Computed values

P-3m1 CaI2 (0001)/C2/m As2Te3 (201) interface
functional: r2SCAN+rVV10
W_sep: 0.160 J m⁻²
minimum interfacial distance: 3.85 Å
interface dipole (ID): -0.110 eV

Ba2Pt4Ge3Sb (P-4m2)
functional: r²SCAN
real part of the dielectric function at 633 nm: -4.8
imaginary part of the relative permittivity at 633 nm: 20

germanium (Ge), Ge_i
functional: r2SCAN with HSE06 band edges
(2+/0) charge transition level above the VBM: 0.25 eV
(2+/0) charge transition level below the CBM: 0.52 eV

orthorhombic Cs4Li2PBi (Amm2, orthorhombic)
functional: GGA-PBEsol
electron effective mass: 0.17 m0

tetragonal Pd4Sr2As3 (I-4m2, tetragonal)
functional: PET-OMat-S (machine-learned potential)
remark: without LO-TO splitting
top zone-centre optical mode: 241 cm-1

orthorhombic NiPtRhOs (Pmmm, orthorhombic)
functional: rSCAN
density of states N(E) averaged over approximately EF ± 0.2 eV: 1.374 states/eV per atom
average band velocity magnitude at EF: 3.274 10⁵ m/s

monoclinic Pt2Ni2TiHf2As4 (Pm, monoclinic)
functional: HSE
theoretical VBM–CBM gap: 0.00 eV

hexagonal RuHf6Sb2 (P-62m, hexagonal)
functional: r²SCAN
ΔEf: -0.55 eV atom⁻¹

hexagonal InPd3AuNi (P-6m2, hexagonal)
functional: TM
ΔEf: -0.17 eV atom⁻¹

cubic Ni3ZnO4 (Pm-3m, cubic), temperature: 300, grain: 20, mass of: Zn, mass: 40.0
functional: Boltzmann equation in r2SCAN+U, with Zn's mass set to 40
remark: without scattering by spins
r2SCAN+U Boltzmann-transport lattice thermal conductivity κ_lat at 300 K, averaged over x, y and z, with the mass of one element artificially changed: 37.63 W/mK
largest principal value of the r2SCAN+U BTE lattice thermal conductivity tensor at 300 K after mass substitution on one element: 37.63 W/mK
lattice thermal conductivity along the least conductive direction at 300 K (BTE, r2SCAN+U, atomic mass of one element modified): 37.63 W/mK
r²SCAN+U Boltzmann-transport phonon thermal conductivity anisotropy factor (maximum/minimum) at 300 K with one element's atomic mass altered: 1.00
average isotopically pure lattice thermal conductivity at 300 K (BTE, r2SCAN+U, atomic mass of one element modified): 38.50 W/mK
lattice thermal conductivity along the a axis at 300 K from the Boltzmann transport equation using r²SCAN+U, with the mass of one element altered: 37.63 W/mK

Y3Mg3PdSi2 (P-62m)
functional: r²SCAN
ΔEf: -0.73 eV atom⁻¹

Pnma Mg2SiO4(100) on Pmn21 Cu2ZnSiS4(010), fit 2
functional: r2SCAN+rVV10
W_sep: 0.521 J m⁻²
minimum interfacial distance: 2.09 Å
interface dipole (ID): -0.183 eV